r2SCAN run on triclinic KAuS₂O₈ in P-1 finished: dNN(S–O) = 1.44 Å, dNN(Au–O) = 2.00 Å, dNN(K–O) = 2.86 Å
r2SCAN run on Ta6NbPd in Cmmm finished: dNN(Ta–Nb) = 2.78 Å, minimum Ta–Ta interatomic distance = 2.81 Å, dNN(Ta–Pd) = 2.85 Å
r2SCAN run on rhombohedral In₃Ag₈Sr in R3m finished: minimum Ag–Ag interatomic distance = 2.77 Å, dNN(Ag–In) = 3.16 Å, dNN(Sr–Ag) = 3.26 Å
r2SCAN run on tetragonal InTaPd₂ in P4/mmm finished: dNN(Pd–Ta) = 2.82 Å, dNN(Pd–In) = 2.87 Å
r2SCAN run on AgBF4 in Pnma finished: dNN(B–F) = 1.39 Å, dNN(Ag–F) = 2.53 Å
r2SCAN run on orthorhombic InThH in Cmcm finished: dNN(Th–H) = 2.44 Å, minimum In–In interatomic distance = 2.80 Å
r2SCAN+U run on monoclinic Ni₃Ba₂O₈ in C2/m finished: dNN(Ni–O) = 1.86 Å, dNN(Ba–O) = 2.47 Å
r2SCAN run on tetragonal Ag₂SiP₂ in I-42d finished: dNN(Si–P) = 2.25 Å, dNN(Ag–P) = 2.51 Å